Computed values

1. Cu21Si2Ge (space group Immm, orthorhombic): vdW-DF2 (remark: doubtful: it includes the strain energy of another functional's geometry) ΔH_mix relative to Cu7Si (Fm-3m) and Cu7Ge (Fm-3m) -0.535 meV atom⁻¹
2. LaTiGe3 (lanthanum titanium germanide) (space group P63/mmc, hexagonal): r²SCAN+SOC (remark: The undoped crystal's own electrons and holes change the coefficient by 10 μV/K or more up to 10²¹ per cm³ at 300 K, up to 10²¹ at 600 K and up to 10²¹ at 900 K, and the second set's often at heavier doping and lower temperature too. Those values, of which some even have their sign reversed, hang on the overlap, and on giving electrons and holes the same relaxation time. HSE06 gives these bands no gap) Seebeck coefficient S of the undoped material at room temperature -6 uV/K, Seebeck coefficient S of the undoped material at 600 K -11 uV/K, Seebeck coefficient S of the undoped material at 900 K -14 uV/K
3. Y4Pt4GaSn (space group P4/m): TM calculated VBM–CBM gap 0.00 eV
4. AgBS2(11-20) surface (space group R3c, rhombohedral), terminated by Ag over AgS: DFT (r2SCAN) specific surface energy 0.26 J/m²